Q: What does r2SCAN+rVV10 give for BiScIn2S6 (P21/m) (no spin)?
A: The rigidity modulus is 30.4 GPa and the tensile modulus is 78.7 GPa.

Task: estimate the DFT (r2SCAN) result for Ba₂MoO₅ (P4mm).
Answer: rigidity modulus 23 GPa and tensile modulus 60 GPa